| Formula | Symmetry | Case | Functional | Remark | Formation energy with the Fermi level at midgap [eV] |
|---|---|---|---|---|---|
| silver indium tungsten oxide | P2/c, No. 13 | Sn_In center, at the defect's most favorable μ limit | r2SCAN with HSE06 band edges | further charges may be stable | 0.79 |
| AgMg2AlTe4 | I-42m, No. 121 | N_Te center, at the defect's most favorable μ limit | r2SCAN+rVV10 with HSE06 band edges | - | 2.90 |
| IGZO | R3m, No. 160 | As_Ga center, at the defect's most favorable μ limit | r2SCAN with HSE06 band edges | - | -0.08 |
| C13H11ClCuN3 | Cmc2_1, No. 36 | Se_Cl center, μi fixed by the host's decomposition phases | r2SCAN+rVV10 with HSE06 band edges | further charges may be stable | 0.01 |
| Al2TeSe2 | I4_1md, No. 109 | F_Se center, at the defect's most favorable μ limit | r2SCAN+rVV10 with HSE06 band edges | - | 1.58 |
| CaIn2P2 | P63/mmc | P vacancy, in the growth that favours it most | r2SCAN with HSE06 band edges | - | 1.54 |
| stannite Ag2CdGeSe4 | I-42m, No. 121 | Er_Cd center, at the defect's most favorable μ limit | r2SCAN+rVV10 with HSE06 band edges | - | 1.05 |
| BiInSe3 | R3m, No. 160 | Vac_In center, at the defect's most favorable μ limit | r2SCAN+rVV10 with HSE06 band edges | further charges may be stable | 1.44 |